compound, space group, functional, result
C10H8Cl4O6Pb, C2/c, r2SCAN+rVV10 shifted to the HSE06 gap, refractive index at long wavelengths 1.73; electronic permittivity 2.98; refractive index at 589 nm 1.76; birefringence at long wavelengths 0.159; birefringence at 589 nm 0.180; Abbe number 26
MgIn2F4, "C2/c, No. 15", r2SCAN shifted to the HSE06 gap, refractive index at long wavelengths 2.15; electronic permittivity 4.60; refractive index at 589 nm 2.43; birefringence at long wavelengths 0.355; birefringence at 589 nm 0.689; onset of direct absorption at 1 per μm 2.30 eV
CuFe3(PO4)4, "Pm, No. 6", r2SCAN+U shifted to the HSE06 gap, refractive index at long wavelengths 2.15; electronic permittivity 4.63; refractive index at 589 nm 2.06; birefringence at long wavelengths 0.097; birefringence at 589 nm 0.657; onset of direct absorption at 1 per μm 1.40 eV
RbAg2AuS2, "C2/m, No. 12", r2SCAN+rVV10 shifted to the HSE06 gap, refractive index at long wavelengths 2.37; electronic permittivity 5.60; refractive index at 589 nm 2.56; birefringence at long wavelengths 0.218; birefringence at 589 nm 0.327; onset of direct absorption at 1 per μm 2.97 eV
K2ZnPo2, "Ibam, No. 72", r2SCAN+rVV10 shifted to the HSE06 gap, refractive index at long wavelengths 2.42; electronic permittivity 5.84; refractive index at 589 nm 2.82; birefringence at long wavelengths 0.142; birefringence at 589 nm 0.182; onset of direct absorption at 1 per μm 2.09 eV
Ba6Sb3As, P21/c, r2SCAN+rVV10 shifted to the HSE06 gap, refractive index at long wavelengths 2.81; electronic permittivity 7.89; refractive index at 589 nm 3.85; birefringence at long wavelengths 0.090; birefringence at 589 nm 0.248; onset of direct absorption at 1 per μm 1.51 eV
Hf2ON2, P1, r2SCAN shifted to the HSE06 gap, refractive index at long wavelengths 2.52; electronic permittivity 6.35; refractive index at 589 nm 2.63; birefringence at long wavelengths 0.142; birefringence at 589 nm 0.168; Abbe number 18
Rb2MgPu2Se6, "C2/m, No. 12", r2SCAN+rVV10 shifted to the HSE06 gap, refractive index at long wavelengths 2.48; electronic permittivity 6.14; refractive index at 589 nm 2.56; birefringence at long wavelengths 0.507; birefringence at 589 nm 0.452; onset of direct absorption at 1 per μm 1.52 eV
Rb5O2F, Cmcm, r2SCAN+rVV10 shifted to the HSE06 gap, refractive index at long wavelengths 1.71; electronic permittivity 2.93; refractive index at 589 nm 1.85; birefringence at long wavelengths 0.059; birefringence at 589 nm 0.246; onset of direct absorption at 1 per μm 1.56 eV
CaBi(BO3)2, "R-3, No. 148", r2SCAN shifted to the HSE06 gap, refractive index at long wavelengths 2.10; electronic permittivity 4.43; refractive index at 589 nm 2.53; birefringence at long wavelengths 0.254
CsPoF6, "R-3m, No. 166", r2SCAN shifted to the HSE06 gap, refractive index at long wavelengths 1.55; electronic permittivity 2.41; refractive index at 589 nm 1.58; birefringence at long wavelengths 0.012
pyrochlore lutetium pyrogermanate, -, r2SCAN shifted to the HSE06 gap, refractive index at long wavelengths 1.97; electronic permittivity 3.88; refractive index at 589 nm 2.00; Abbe number 52; onset of direct absorption at 1 per μm 5.56 eV; theoretical onset above band gap 0.27 eV
P2Se, "C2/m, No. 12", r2SCAN+rVV10 shifted to the HSE06 gap, refractive index at long wavelengths 2.83; electronic permittivity 7.99; refractive index at 589 nm 3.22; birefringence at long wavelengths 0.570; birefringence at 589 nm 0.617; onset of direct absorption at 1 per μm 1.98 eV
BiGa2O2(AsO4), "C2/c, No. 15", r2SCAN shifted to the HSE06 gap, refractive index at long wavelengths 2.02; electronic permittivity 4.09; refractive index at 589 nm 2.08; birefringence at long wavelengths 0.124; birefringence at 589 nm 0.138; Abbe number 26
RbSb(PO4)2, P-3, r2SCAN shifted to the HSE06 gap, refractive index at long wavelengths 1.61; electronic permittivity 2.60; refractive index at 589 nm 1.63; birefringence at long wavelengths 0.048; birefringence at 589 nm 0.054; Abbe number 55
aluminum antimonate (AlSbO4), "I4_1md, No. 109", r2SCAN shifted to the HSE06 gap, refractive index at long wavelengths 1.86; electronic permittivity 3.46; refractive index at 589 nm 1.89; birefringence at long wavelengths 0.088; birefringence at 589 nm 0.088; Abbe number 48
NaCaDyF6, P3, r2SCAN shifted to the HSE06 gap, refractive index at long wavelengths 1.50; electronic permittivity 2.25; refractive index at 589 nm 1.51; birefringence at long wavelengths 0.010; birefringence at 589 nm 0.010; Abbe number 100
ZnNiAlO4, "C2/c, No. 15", r2SCAN+U shifted to the HSE06 gap, refractive index at long wavelengths 2.24; electronic permittivity 5.02; refractive index at 589 nm 2.70; birefringence at long wavelengths 0.200; birefringence at 589 nm 0.311; onset of direct absorption at 1 per μm 2.18 eV
Ga2UBr8, "C2/m, No. 12", r2SCAN+rVV10 shifted to the HSE06 gap, refractive index at long wavelengths 1.92; electronic permittivity 3.70; refractive index at 589 nm 1.99; birefringence at long wavelengths 0.137; birefringence at 589 nm 0.166; onset of direct absorption at 1 per μm 3.16 eV
C6H8Cl2N2Pt, P2/c, r2SCAN+rVV10 shifted to the HSE06 gap, refractive index at long wavelengths 1.85; electronic permittivity 3.41; refractive index at 589 nm 1.89; birefringence at long wavelengths 0.166; birefringence at 589 nm 0.162; Abbe number 26
Mg2AlSbO6, "R3, No. 146", r2SCAN shifted to the HSE06 gap, refractive index at long wavelengths 1.80; electronic permittivity 3.23; refractive index at 589 nm 1.82; birefringence at long wavelengths 0.007; birefringence at 589 nm 0.007; Abbe number 52
Cs2CuAuI6, "I4/mmm, No. 139", r2SCAN+rVV10 shifted to the HSE06 gap, refractive index at long wavelengths 3.08; electronic permittivity 9.49; birefringence at long wavelengths 1.205; birefringence at 589 nm 0.929; onset of direct absorption at 1 per μm 1.08 eV
Ca2As3, "P2/c, No. 13", r2SCAN shifted to the HSE06 gap, refractive index at long wavelengths 3.73; electronic permittivity 13.9; refractive index at 589 nm 3.78; birefringence at long wavelengths 0.338; birefringence at 589 nm 0.566; onset of direct absorption at 1 per μm 1.06 eV
KZn4(BO3)3, "P2/c, No. 13", r2SCAN shifted to the HSE06 gap, refractive index at long wavelengths 1.63; electronic permittivity 2.65; refractive index at 589 nm 1.64; birefringence at long wavelengths 0.061; birefringence at 589 nm 0.064; Abbe number 57